Calculated properties

K4Sc14S21(001) slab (space group C2/m, #12) by r2SCAN => surface energy 0.30 J/m²
Hg2ZnS3 (space group Cmc2_1, #36), point defect V_Zn by HSE06 => transition level above valence band (+4/+2) 0.32 eV, transition level below conduction band (+4/+2) 0.94 eV, transition level above valence band (+2/0) 0.71 eV, transition level below conduction band (+2/0) 0.55 eV, transition level above valence band (0/-2) 0.86 eV, transition level below conduction band (0/-2) 0.40 eV
Au (110) grown on PbF2 (110) by r²SCAN+rVV10 => shortest distance across 2.54 Å, interface dipole 1.14 eV
Bi2Ge3Te6 (space group R-3m, #166) by r²SCAN+rVV10 => energy above hull 43 meV/atom, cohesive energy 3.07 eV/atom, density 7.01 g/cm³, formation energy with spin-orbit coupling -0.091 eV/atom; vs observed: density 7.15 g/cm³ (hexagonal, experimental density), formation enthalpy -234 kJ/mol